- CoCd2SrF8 [P2/m, No. 10]: r2SCAN+U Cd 4d electron count per atom (filled states) 10, cadmium 4d band centre (filled states only, valence band top at zero) -5.89 eV, Co 3d electron count per atom (filled states) 7.1, cobalt 3d band centre (filled states only, valence band top at zero) -1.91 eV, F 2p electron count per atom (filled states) 5.8, fluorine 2p band centre (filled states only, valence band top at zero) -2.81 eV
- PdNa2O2 [Immm, No. 71]: DFT-r2SCAN Pd 4d electron count per atom (filled states) 8.6, palladium 4d band centre (filled states only, valence band top at zero) -2.46 eV, O 2p electron count per atom (filled states) 5.1, oxygen 2p band centre (filled states only, valence band top at zero) -3.23 eV
- Cu2YNdO4 [P-3m1, No. 164]: DFT-r2SCAN O 2p electron count per atom (filled states) 5.0, oxygen 2p band centre (filled states only, valence band top at zero) -3.43 eV
- Cr3InZn2S8 [R-3m, No. 166]: DFT-r2SCAN Zn 3d electron count per atom (filled states) 10, zinc 3d band centre (filled states only, valence band top at zero) -6.43 eV, In 5s electron count per atom (filled states) 0.9, indium 5s band centre (filled states only, valence band top at zero) -6.44 eV, In 5p electron count per atom (filled states) 1.6, Cr 3d electron count per atom (filled states) 4.6
- SnRh5Sc2 [Pbam, No. 55]: DFT-r2SCAN Sc 3d electron count per atom (filled states) 1.8, Sc 3d-band center vs. E_F (occupied states) -2.40 eV, Rh 4d electron count per atom (filled states) 8.4, Rh 4d-band center vs. E_F (occupied states) -2.34 eV, Sn 5s electron count per atom (filled states) 1.3, Sn 5s-band center vs. E_F (occupied states) -8.39 eV
- In5ZnZr6 [Cmmm, No. 65]: DFT-r2SCAN In 5p electron count per atom (filled states) 2.4, In 5p-band center vs. E_F (occupied states) -2.69 eV
- half-Heusler AuMnSb: DFT-r2SCAN Sb 5p electron count per atom (filled states) 4.0, Sb 5p-band center vs. E_F (occupied states) -4.14 eV
- InPd4Mg5 [P4/mmm, No. 123]: DFT-r2SCAN Pd 4d electron count per atom (filled states) 9.7, Pd 4d-band center vs. E_F (occupied states) -3.28 eV, In 5s electron count per atom (filled states) 1.4, In 5s-band center vs. E_F (occupied states) -5.49 eV, In 5p electron count per atom (filled states) 2.8, In 5p-band center vs. E_F (occupied states) -2.98 eV
- ordered Ba0.5Sr0.5Sb [P-62m, No. 189]: r2SCAN+rVV10 Ba 5p electron count per atom (filled states) 6.0, barium 5p band centre (filled states only, valence band top at zero) -13.48 eV, Sb 5s electron count per atom (filled states) 1.8, antimony 5s band centre (filled states only, valence band top at zero) -8.52 eV, Sb 5p electron count per atom (filled states) 4.5, antimony 5p band centre (filled states only, valence band top at zero) -1.62 eV
- InCuRhHf [F-43m, No. 216]: DFT-r2SCAN In 5s electron count per atom (filled states) 1.1, In 5s-band center vs. E_F (occupied states) -6.74 eV, In 5p electron count per atom (filled states) 2.6, In 5p-band center vs. E_F (occupied states) -3.29 eV
- Ga2PtMg3Y3 [P-62m, No. 189]: DFT-r2SCAN Y 4d electron count per atom (filled states) 2.2, Y 4d-band center vs. E_F (occupied states) -1.59 eV, Pt 5d electron count per atom (filled states) 9.3, Pt 5d-band center vs. E_F (occupied states) -3.23 eV, Ga 4s electron count per atom (filled states) 1.3, Ga 4s-band center vs. E_F (occupied states) -6.07 eV
- Au4AgGe [Amm2, No. 38]: DFT-r2SCAN Ag 4d electron count per atom (filled states) 9.9, Ag 4d-band center vs. E_F (occupied states) -4.59 eV, Au 5d electron count per atom (filled states) 9.7, Au 5d-band center vs. E_F (occupied states) -4.43 eV, Ge 4s electron count per atom (filled states) 1.8, Ge 4s-band center vs. E_F (occupied states) -7.85 eV
- NiAg3Sb3S8 [R-3m, No. 166]: DFT-r2SCAN Sb 5p electron count per atom (filled states) 2.3, S 3p electron count per atom (filled states) 4.7, S 3p-band center vs. E_F (occupied states) -3.51 eV
- Ga4In2Ca [Cmcm, No. 63]: DFT-r2SCAN Ga 4p electron count per atom (filled states) 2.3, Ga 4p-band center vs. E_F (occupied states) -3.50 eV
- Ag3Ca2F7 [Cmc21, No. 36]: DFT-r2SCAN Ag 4d electron count per atom (filled states) 9.9, silver 4d band centre (filled states only, valence band top at zero) -1.04 eV, F 2p electron count per atom (filled states) 5.8, fluorine 2p band centre (filled states only, valence band top at zero) -3.61 eV
- SnHfLa [P4/nmm, No. 129]: DFT-r2SCAN Sn 5s electron count per atom (filled states) 1.3, Sn 5s-band center vs. E_F (occupied states) -7.43 eV, Sn 5p electron count per atom (filled states) 3.1, Sn 5p-band center vs. E_F (occupied states) -2.05 eV
- Ga2InMg6 [Immm, No. 71]: DFT-r2SCAN In 5s electron count per atom (filled states) 1.6, In 5s-band center vs. E_F (occupied states) -5.68 eV, In 5p electron count per atom (filled states) 3.4, In 5p-band center vs. E_F (occupied states) -2.60 eV, Ga 4s electron count per atom (filled states) 1.5, Ga 4s-band center vs. E_F (occupied states) -6.45 eV
- PuScBa2S6 [P21/c, No. 14]: r2SCAN+rVV10 Ba 5p electron count per atom (filled states) 6.0, barium 5p band centre (filled states only, valence band top at zero) -11.79 eV, Sc 3d electron count per atom (filled states) 1.7, Pu 6d electron count per atom (filled states) 2.8, Pu 5f electron count per atom (filled states) 5.0, plutonium 5f band centre (filled states only, valence band top at zero) -1.39 eV
- RuRb4O5 [C2, No. 5]: DFT-r2SCAN Rb 4p electron count per atom (filled states) 5.9, rubidium 4p band centre (filled states only, valence band top at zero) -11.00 eV, Ru 4d electron count per atom (filled states) 5.4, ruthenium 4d band centre (filled states only, valence band top at zero) -5.04 eV, O 2p electron count per atom (filled states) 5.0, oxygen 2p band centre (filled states only, valence band top at zero) -2.73 eV
- Rh2ZnTe4 [Fd-3m, No. 227]: r2SCAN+rVV10 Zn 3d electron count per atom (filled states) 10, zinc 3d band centre (filled states only, valence band top at zero) -7.72 eV, Rh 4d electron count per atom (filled states) 8.3, rhodium 4d band centre (filled states only, valence band top at zero) -2.93 eV, Te 5s electron count per atom (filled states) 1.8, tellurium 5s band centre (filled states only, valence band top at zero) -11.85 eV
- Os2Ba6ON6 [R-3, No. 148]: DFT-r2SCAN N 2p electron count per atom (filled states) 4.3, N 2p-band center vs. E_F (occupied states) -3.95 eV
- SrBiTaO6 [P-31c]: DFT-r2SCAN Bi 6s electron count per atom (filled states) 1.0, bismuth 6s band centre (filled states only, valence band top at zero) -8.19 eV, Bi 6p electron count per atom (filled states) 1.0, bismuth 6p band centre (filled states only, valence band top at zero) -3.69 eV, Ta 5d electron count per atom (filled states) 2.3, tantalum 5d band centre (filled states only, valence band top at zero) -3.02 eV
- K6Br2Cl3F [C2/m, No. 12]: r2SCAN+rVV10 K 3p electron count per atom (filled states) 6.0, potassium 3p band centre (filled states only, valence band top at zero) -11.27 eV, Br 4p electron count per atom (filled states) 5.8, bromine 4p band centre (filled states only, valence band top at zero) -0.46 eV, Cl 3p electron count per atom (filled states) 5.8, chlorine 3p band centre (filled states only, valence band top at zero) -0.83 eV
- ZnSrAsF [P4/nmm, No. 129]: DFT-r2SCAN Zn 3d electron count per atom (filled states) 10, zinc 3d band centre (filled states only, valence band top at zero) -7.29 eV, As 4s electron count per atom (filled states) 1.8, arsenic 4s band centre (filled states only, valence band top at zero) -10.61 eV, As 4p electron count per atom (filled states) 4.8, arsenic 4p band centre (filled states only, valence band top at zero) -2.42 eV
- ZnFe3Ti2 [P63/mmc, No. 194]: DFT-r2SCAN Ti 3d electron count per atom (filled states) 2.9, Ti 3d-band center vs. E_F (occupied states) -1.72 eV, Fe 3d electron count per atom (filled states) 6.9, Fe 3d-band center vs. E_F (occupied states) -2.31 eV, Zn 3d electron count per atom (filled states) 9.9, Zn 3d-band center vs. E_F (occupied states) -7.38 eV
- ReCs3Cl8 [P63mc, No. 186]: r2SCAN+rVV10 Cs 5p electron count per atom (filled states) 6.0, cesium 5p band centre (filled states only, valence band top at zero) -6.53 eV, Re 5d electron count per atom (filled states) 4.8, rhenium 5d band centre (filled states only, valence band top at zero) -3.52 eV, Cl 3p electron count per atom (filled states) 5.5, chlorine 3p band centre (filled states only, valence band top at zero) -2.10 eV
- HfMnCuSe4 [Imma, No. 74]: DFT-r2SCAN Cu 3d electron count per atom (filled states) 9.7, Cu 3d-band center vs. E_F (occupied states) -2.11 eV, Mn 3d electron count per atom (filled states) 5.3, Mn 3d-band center vs. E_F (occupied states) -3.42 eV, Hf 5d electron count per atom (filled states) 2.6, Se 4p electron count per atom (filled states) 4.7
- Ni9GaAl2 [P4/mmm]: DFT-r2SCAN Al 3p electron count per atom (filled states) 2.4, Al 3p-band center vs. E_F (occupied states) -4.35 eV
- Rh5Mg2GeB2 [P4/mbm, No. 127]: DFT-r2SCAN B 2p electron count per atom (filled states) 2.5, B 2p-band center vs. E_F (occupied states) -4.83 eV
- YMn2Ge2 [I4/mmm]: DFT-r2SCAN Y 4d electron count per atom (filled states) 2.1, Y 4d-band center vs. E_F (occupied states) -2.77 eV, Mn 3d electron count per atom (filled states) 5.6, Mn 3d-band center vs. E_F (occupied states) -3.11 eV, Ge 4s electron count per atom (filled states) 1.4, Ge 4s-band center vs. E_F (occupied states) -9.39 eV
- Rh6MoTa [P4/mmm, No. 123]: DFT-r2SCAN Ta 5d electron count per atom (filled states) 3.7, Ta 5d-band center vs. E_F (occupied states) -3.56 eV, Mo 4d electron count per atom (filled states) 5.0, Mo 4d-band center vs. E_F (occupied states) -3.54 eV, Rh 4d electron count per atom (filled states) 8.2, Rh 4d-band center vs. E_F (occupied states) -3.30 eV
- ZnPtSbO6 [P-31c]: DFT-r2SCAN Zn 3d electron count per atom (filled states) 9.9, Zn 3d-band center vs. E_F (occupied states) -4.59 eV, Pt 5d electron count per atom (filled states) 7.4, Pt 5d-band center vs. E_F (occupied states) -4.22 eV, Sb 5s electron count per atom (filled states) 0.7, Sb 5s-band center vs. E_F (occupied states) -8.17 eV